Calculated properties

TiGeO4 in Cmmm, Al on Ge's site | r2SCAN with HSE06 band edges (remark: further charges may be stable) | zero-phonon line for electron capture in charge state 0 2.59 eV | dFC (electron capture, initial charge state 0) 1.04 eV | average phonon energy ⟨ħω⟩ for electron trapping at a defect of charge 0 61 meV | lower limit of the Huang-Rhys parameter for electron capture at q = 0 16.9 | classical CC-diagram barrier to nonradiative electron trapping by a defect of charge 0 0.58 eV | PL peak position for radiative electron capture by the 0 charge state 1.55 eV